Calculated properties

cubic Zr3Ag (Pm-3n) by r2SCAN => unit-cell volume (Z = 2) 170.6 Å³
monoclinic Al5NAs2PSb (Cm) by SevenNet-l3i5 (machine-learned potential) => unit-cell volume (20 atoms) 415.7 Å³, volume per atom 20.78 Å³
cubic RaAcS2 (Fd-3m) by r2SCAN => unit-cell volume 2029 Å³, number of formula units Z 16
trigonal CaMg7B2 (P3m1) by PBEsol => unit-cell volume 194.6 Å³, number of formula units Z 1